formula	symmetry	method	result
Sr2Pt2Ge	No. 43	r2SCAN meta-GGA	EFG Vzz (Sr) -7.86 ×10²¹ V/m²; quadrupole asymmetry parameter for strontium 0.99; abs(CQ) for Sr 57.9 MHz; highest NQR transition frequency for Sr 8.84 MHz; EFG Vzz (Ge) -3.93 ×10²¹ V/m²
Cs3Ca2I2Cl5	I4/mmm	r2SCAN+rVV10	EFG Vzz (Ca) 0.26 ×10²¹ V/m²; quadrupole asymmetry parameter for calcium 0.00; abs(CQ) for Ca 0.257 MHz; highest NQR transition frequency for Ca 0.055 MHz; EFG Vzz (I) 7.08 ×10²¹ V/m²; quadrupole asymmetry parameter for iodine 0.00